First-principles data

crystal	space group	functional	remark	net moment [μB/formula unit]
CdZnPBr	Pna2₁	r2SCAN meta-GGA	-	0.00
IrFe7O12	C2/m	r2SCAN meta-GGA	another spin order may be lower	30.92
AgTeI	P4₁22	r2SCAN+rVV10	-	0.00
C4O2N10	P212121	r2SCAN+rVV10	-	0.00
Co6PdNi	P3m1	HSEsol	doubtful: the run may have ended in a false, metastable or unconverged electronic or spin state; another spin order may be lower	12.44
BaU2Te4	Cmcm	DFT (PBE)	-	5.91
Li₂ZnTe₂	Fdd2	r2SCAN+rVV10	-	0.00
Zr₆TaN₈	Fm-3m	r2SCAN meta-GGA	-	0.00
ZnMoO4	R-3	r2SCAN+D4	-	0.00
Mo₃As₅	C2/m	r2SCAN+rVV10	-	0.00
Mn2CoZn	P4/nmm	r2SCAN meta-GGA	-	0.00
Na₂MnSnBr₆	R3	HISS	another spin order may be lower	5.0
Sr6Gd2W3O18	R-3m	PBE+U	another spin order may be lower	14.01
Tl2Zn5Te6	Pm	r2SCAN+rVV10	-	0.00
Rh₄Sb₃Te₅	R3	r2SCAN meta-GGA	-	0.00
Sc₄Zr₆C₈SCl₃	P-3m1	r2SCAN meta-GGA	-	0.00
HgPd₂Se₃	P-3m1	r2SCAN meta-GGA	-	0.00
MnGa₂BiO₈	Cmmm	DFT-LDA	another spin order may be lower	1.83
AlSi₂C₄P	I-42m	HSE06 hybrid DFT	-	0.00
Hf₂Fe₇	C2/m	r2SCAN meta-GGA	-	15.67
ferroelectric RbH₂PO₄	-	HSE06 hybrid DFT	-	0.00
WPt₆Ni	P4/mmm	TASK	doubtful; another spin order may be lower	1.40
AgFeF₅	P-1	r2SCAN meta-GGA	-	0.00
TiCu₃	Pm-3m	optB88-vdW	-	1.25
AlHf₂TaO₈	P2	r2SCAN meta-GGA	-	0.00
Lu₂TiNbO₇	Cmcm	r2SCAN meta-GGA	another spin order may be lower	1.00
ScGaO3	R3m	r2SCAN meta-GGA	-	0.00
VNb₃S₄Se₄	P-3m1	DFT-LDA	-	0.33
LaSc₂Ge₃	P6₃/mmc	r2SCAN meta-GGA	the magnetic order is undecided	0.54
K₂SbF₅	Cmcm	r2SCAN meta-GGA	-	0.00
ScBi₂FeO₆	R-3	vdW-DF-C09	another spin order may be lower	4.92
MnFe₃Te₄	P-42m	DFT-LDA	-	0.12